First-principles data

Compound  Symmetry  Method  Calculated band gap E_g [eV]
TiCr2TaC2  No. 194  hybrid DFT (HSE06)  0.00